PBE+D3(BJ) predicts that K2AuF5 (Cmcm) has a conventional cell volume of 730.1 Å³ and a number of atoms in the cell of 32.
DFT-r2SCAN gives AgAu3 (P63/mmc) a conventional cell volume of 140.0 Å³ and a number of atoms in the cell of 8.